DFT results

rhodium(III) fluoride [R-3c], lithium at an interstitial site by r2SCAN with HSE06 band edges (remark: further charges may be stable) -> zero-phonon transition energy for hole capture by the q = 0 defect 2.36 eV, Franck–Condon shift for hole capture at charge 0 0.31 eV, average phonon energy ⟨ħω⟩ for hole trapping at a defect of charge 0 49 meV, Huang–Rhys factor (lower bound) for hole capture in the 0 charge state 6.3, classical energy barrier for hole capture by multiphonon emission at charge 0 3.43 eV, emission peak energy for radiative hole capture in charge state 0 2.06 eV